compound; space group; case; method; result
orthorhombic Ti11Rh9Pt4; Cmmm; -; r²SCAN; "states at Fermi level with spin-orbit coupling 0.51 per eV per atom; cohesive energy with spin-orbit coupling 5.80 eV/atom"
TiSnPtS6; P3m1; +3.6% shear strain between [1-100] and [11-20]; r2SCAN+D3(BJ); lowest optical phonon at the zone centre (negative if imaginary) 22.71 cm⁻¹
monoclinic C2H6OS; P21/c; -; r2SCAN+rVV10 shifted to the HSE06 gap; "onset of direct absorption at 1 per μm 6.10 eV; calculated onset above band gap 0.42 eV; onset of direct absorption at 10 per μm 6.31 eV; direct absorption at 589 nm 0.00 per μm; efficiency of an ideal solar cell 0.5 μm thick by direct absorption 0.0 %"
rhombohedral VPt2Al4; R-3m; -; r²SCAN; "interband ε2 (3 eV) 9.7; interband ε2 (5 eV) 9.9"
tetragonal YZrAs; I4/mmm; -; r²SCAN; "field gradient Vzz (As) 1.97 ×10²¹ V/m²; field gradient's asymmetry (As) 0.00; quadrupole coupling size (As) 14.8 MHz; highest NQR line (As) 7.39 MHz"
orthorhombic Co2Ta11Se8; Pnnm; -; r²SCAN; magnetic moment 0.00 μB per atom
monoclinic cesium niobate; P21/c; 600 K; r²SCAN; "lattice thermal conductivity (a) 1.0 W/(m K); lattice thermal conductivity (b) 0.50 W/(m K); lattice thermal conductivity (c) 0.46 W/(m K)"
monoclinic Cu2CdSiTeS3; Cm; -; r²SCAN; "elastic constant (C11) 124 GPa; elastic constant (C12) 40.2 GPa; elastic constant (C13) 56.7 GPa; elastic constant (C22) 115 GPa; elastic constant (C23) 62.5 GPa; elastic constant (C33) 88.9 GPa"